Simulation summary

Within r2SCAN+SOC, vanadium monophosphide (VP) in P63/mmc is found to have a volume of 13.7 Å³ per atom.